Computed values

Within AM05, YMn2SnSi in Cmcm (remark: doubtful: it includes the strain energy of another functional's geometry) is found to have an energy of formation of -0.3 eV per atom.
In5Sn6 in C2/m was studied in DFT (r2SCAN), where its nearest neighbours (In–Sn) equals 3.08 Å.
CaNbF6 in P-1 was studied in DFT (r2SCAN), where its hole mass (at 5° from [01−1]) equals 18 m_e and its hole mass (at 19° from the normal to the bc plane) equals 18 m_e.
Within DFT (r2SCAN), HfMo2Ga2 in P4/mbm is found to have an electrons per atom (filled shells, Hf 5d) of 2.9, a band centre from the Fermi level (filled shells, Hf 5d) of -2.41 eV, an electrons per atom (filled shells, Mo 4d) of 5.4, a band centre from the Fermi level (filled shells, Mo 4d) of -2.27 eV, an electrons per atom (filled shells, Ga 4s) of 1.0 and a band centre from the Fermi level (filled shells, Ga 4s) of -7.64 eV.
Within DFT-PBEsol, CsRbTlInO4 in P2/m is found to have a volume of 17 Å³ per atom.
Within PBEsol+D3(BJ), H4GeNCl3 in R3 is found to have a lowest optical phonon at the zone centre (negative if imaginary) of 57.40 cm⁻¹.
KAuBr2 in R-3m was studied in r2SCAN shifted to the HSE06 gap + SOC, where its refractive index at 589 nm (across c) equals 1.60 and its refractive index at 589 nm (along c) equals 1.85.
Within r2SCAN+rVV10, C9H12N2O2S in P21 is found to have an elastic constant (C46) of -1.6 GPa.